DFT results

Within r2SCAN shifted to the HSE06 gap, RbKFe4S6 in Amm2 is found to have a refractive index at long wavelengths of 2.41, an electronic permittivity of 5.80, a refractive index at 589 nm of 2.74, a birefringence at long wavelengths of 0.432, a birefringence at 589 nm of 0.620 and an onset of direct absorption at 1 per μm of 2.50 eV.

tetragonal OsGa3 in P42/mnm was studied in r2SCAN shifted to the HSE06 gap, where its refractive index at long wavelengths equals 3.73, its electronic permittivity equals 13.9, its refractive index at 589 nm equals 4.45, its birefringence at long wavelengths equals 0.161, its birefringence at 589 nm equals 0.560 and its onset of direct absorption at 1 per μm equals 1.55 eV.